Computed values

r²SCAN gives SrMnZrN3 (space group P21/m, no. 11) an energy above the convex hull of 86 meV atom⁻¹, a cohesive energy per atom of 5.34 eV atom⁻¹ and a crystal density of 4.95 g cm⁻³.